NiP3O9 (P-1) by r2SCAN+U => electron effective mass m_n* (density of states) 16 m_e, conduction-band effective DOS at 300 K 1.6e+21 cm^-3, energy difference from the first conduction band to the next with the same spin 0.17 eV, hole effective mass m_h* 27 m_e, DOS effective mass m*_DOS (holes) 15 m_e, valence band effective density of states N_v at 300 K 1.4e+21 cm^-3
CmPoCl (Pnma) by r2SCAN+rVV10 => hole effective mass along the c axis 0.48 m_e, effective mass of holes in the b direction 1.3 m_e, effective hole mass parallel to a 2.8 m_e